Computed values

At the DFT (r2SCAN) level, Zn₅RuHf₆ [Cmmm, #65] shows a 400–700 nm absorption cross section per volume of a sphere in water in the small-particle limit of 13 μm²/μm³ and a 700–1350 nm absorption cross section per volume of a sphere in water in the small-particle limit of 3.7 μm²/μm³. At the DFT (r2SCAN) level, InAu₆Ca₂ [P3̄m1, #164] shows a 400–700 nm absorption cross section per volume of a sphere in water in the small-particle limit of 26 μm²/μm³ and a 700–1350 nm absorption cross section per volume of a sphere in water in the small-particle limit of 3.3 μm²/μm³. At the r²SCAN+rVV10 level, Bi₃Se₄ [Cmmm, #65] shows a 400–700 nm absorption cross section per volume of a sphere in water in the small-particle limit of 9.7 μm²/μm³ and a 700–1350 nm absorption cross section per volume of a sphere in water in the small-particle limit of 8.2 μm²/μm³. According to DFT (r2SCAN), Au₂SrBaP₂ [P3̄m1, #164] has a 400–700 nm absorption cross section per volume of a sphere in water in the small-particle limit of 12 μm²/μm³ and a 700–1350 nm absorption cross section per volume of a sphere in water in the small-particle limit of 3.0 μm²/μm³. According to DFT (r2SCAN), CuMgLaSi₂ [I4̄m2, #119] has a 400–700 nm absorption cross section per volume of a sphere in water in the small-particle limit of 12 μm²/μm³ and a 700–1350 nm absorption cross section per volume of a sphere in water in the small-particle limit of 5.8 μm²/μm³. At the DFT (r2SCAN) level, Rh₄Ni₂Hf₂C [I4/mmm, #139] shows a 400–700 nm absorption cross section per volume of a sphere in water in the small-particle limit of 9.3 μm²/μm³ and a 700–1350 nm absorption cross section per volume of a sphere in water in the small-particle limit of 2.8 μm²/μm³. According to DFT (r2SCAN), AlMnAu₂ [P4/mmm, #123] has a 400–700 nm absorption cross section per volume of a sphere in water in the small-particle limit of 14 μm²/μm³ and a 700–1350 nm absorption cross section per volume of a sphere in water in the small-particle limit of 4.5 μm²/μm³. At the DFT (r2SCAN) level, Ga₉Ni₂Sr₃ [Immm, #71] shows a 400–700 nm absorption cross section per volume of a sphere in water in the small-particle limit of 16 μm²/μm³ and a 700–1350 nm absorption cross section per volume of a sphere in water in the small-particle limit of 5.6 μm²/μm³. At the DFT (r2SCAN) level, SnAl₄Au₃Y₂ [P4̄m2, #115] shows a 400–700 nm absorption cross section per volume of a sphere in water in the small-particle limit of 14 μm²/μm³ and a 700–1350 nm absorption cross section per volume of a sphere in water in the small-particle limit of 6.6 μm²/μm³. According to DFT (r2SCAN), ZnIr₃ [C2/m, #12] has a 400–700 nm absorption cross section per volume of a sphere in water in the small-particle limit of 10 μm²/μm³ and a 700–1350 nm absorption cross section per volume of a sphere in water in the small-particle limit of 2.6 μm²/μm³. At the DFT (r2SCAN) level, Al₃ZnSr₂ [Pmm2, #25] shows a 400–700 nm absorption cross section per volume of a sphere in water in the small-particle limit of 26 μm²/μm³ and a 700–1350 nm absorption cross section per volume of a sphere in water in the small-particle limit of 5.5 μm²/μm³. At the DFT (r2SCAN) level, Cu₃Mg₃Y [P6₃/m, #176] shows a 400–700 nm absorption cross section per volume of a sphere in water in the small-particle limit of 19 μm²/μm³ and a 700–1350 nm absorption cross section per volume of a sphere in water in the small-particle limit of 3.3 μm²/μm³.